TaMo4N5 (space group Amm2); AM05; unit cell volume: 199.7 Å³; number of atoms in the cell: 20
VHfS2Se2 (space group C2/m); r²SCAN+rVV10; unit cell volume (12 atoms): 256.8 Å³; volume per atom: 21.40 Å³
In2ScYN4 (space group #10); TM; unit cell volume: 102.6 Å³; number of atoms in the cell: 8
hcp technetium; vdW-DF2; unit cell volume: 30.94 Å³; number of atoms in the cell: 2
InMg2Ca8 (space group #44); DFT (PBEsol); unit cell volume: 761.3 Å³; number of atoms in the cell: 22; volume per atom: 34.61 Å³
TaLaSrBaO6 (space group #8); r2SCAN meta-GGA; unit cell volume: 313.9 Å³; number of formula units Z: 2
BP (space group P-6m2); DFT-LDA; unit cell volume (4 atoms): 61.79 Å³
CaPd3Sn2 (space group Pnma); r2SCAN meta-GGA; unit cell volume (24 atoms): 469.4 Å³
ZrVAl (space group Amm2); r2SCAN meta-GGA; unit cell volume (24 atoms): 423.1 Å³
In3ZnLiP4 (space group #115); r2SCAN meta-GGA; unit cell volume (9 atoms): 200.9 Å³
C15 Pt2La (space group #227); WC; unit cell volume (24 atoms): 469.2 Å³
niobium diphosphide (space group #12); DFT (PBEsol); unit cell volume (Z = 4): 187.2 Å³